crystal; space group; theory; ΔE_hull [meV atom⁻¹]; E_coh [eV/atom]; electronic DOS g(EF) [per eV per atom]; band value of the electronic specific heat coefficient [mJ/(mol K²)]; calculated density [g/cc]
rhombohedral ordered TiSe0.5S1.5; R-3m, rhombohedral; r2SCAN+rVV10; 14; 5.08; 0.07; 0.48; 3.63
monoclinic Sc3Zn2Al4; C2/m, monoclinic; r²SCAN; 12; 3.76; 0.47; 9.90; 3.86